Simulation summary

Compound & Space group & Case & Method & Result \\
\hline
CaNiP4O12 & C2/c & at 300 K & r²SCAN+U & median speed (heat carriers) 2.5 km/s \\
chromium sulfide bromide & Pmmn, No. 59 & T = 300 K & r²SCAN+rVV10 & median speed (heat carriers along the best direction) 2.5 km/s; median lifetime (heat carriers along the best direction) 14 ps \\